DFT results

(10-11) PbS<sub>2</sub>Ta surface (P6<sub>3</sub>/mmc), terminated by a half layer of Pb, with S beneath
functional: r2SCAN meta-GGA
E<sub>vac</sub> − E<sub>F</sub>: 4.40 eV

Fe<sub>2</sub>Ge<sub>2</sub>Th (I4/mmm), double counting: fixed, bands: r2scan, kelvin: 600
functional: r²SCAN+DMFT at 600 K with a fixed double counting, paramagnetic
computed paramagnetic-phase band gap from dynamical mean-field theory: 0.0 eV
largest long-time local moment (z component, paramagnetic DMFT): 0.68 μ_B
maximum DMFT instantaneous local moment √⟨m_z²⟩: 1.91 μ_B